DFT results

With r2SCAN, we obtain for Sr<sub>2</sub>Pt<sub>3</sub>Ge<sub>5</sub> (space group Ibam, #72) a unit cell volume of 792.4 Å³, a number of atoms in the cell of 40 and a volume per atom of 19.81 Å³.

Calculations on NbVB (space group I4/mmm, #139) with PBEsol yield a unit cell volume of 141.7 Å³, a number of atoms in the cell of 12 and a volume per atom of 11.81 Å³.

Calculations on Cd<sub>5</sub>SSe<sub>2</sub>Te<sub>2</sub> (space group R3m, #160) with LDA yield a cell volume (hexagonal axes) of 697.0 Å³, a number of formula units Z of 3 and a volume per atom of 23.23 Å³.

Calculations on Ca1 O5 Sr1 Y2 (space group Cmcm) with PBE yield a unit cell volume of 540.7 Å³, a number of atoms in the cell of 36 and a volume per atom of 15.02 Å³.

With LDA, we obtain for YSc<sub>3</sub>Ga<sub>3</sub>N<sub>7</sub> (space group R3m, #160) a unit cell volume (hexagonal axes, 42 atoms) of 445.9 Å³.

With r2SCAN, we obtain for Ca<sub>3</sub>PdP<sub>2</sub> (space group Pnma, #62) a conventional cell volume (Z = 4) of 542.6 Å³.

Calculations on PdLi<sub>6</sub> (space group R-3m, #166) with PBEsol yield a conventional cell volume (hexagonal axes) of 339.1 Å³ and a number of formula units Z of 3.

Calculations on tungsten disulfide (space group P-3m1, #164) with PBE yield a volume of the unit cell (Z = 1) of 62.85 Å³ and a volume per atom of 20.95 Å³.

Calculations on NiCu<sub>2</sub>Si (space group I4/mmm, #139) with vdW-DF3-opt2 yield a conventional cell volume of 90.13 Å³, a number of formula units Z of 2 and a volume per atom of 11.27 Å³.

Calculations on NbTeS4 (space group C2/m) with rVV10 yield a unit-cell volume (Z = 2) of 275.8 Å³.

Calculations on W<sub>2</sub>STe<sub>3</sub> (space group P-3m1, #164) with rev-vdW-DF2 yield a volume of the unit cell (12 atoms) of 280.8 Å³ and a volume per atom of 23.40 Å³.

With r2SCAN, we obtain for MgPd<sub>2</sub>Al (space group I4/mmm, #139) a unit cell volume of 237.3 Å³ and a number of formula units Z of 4.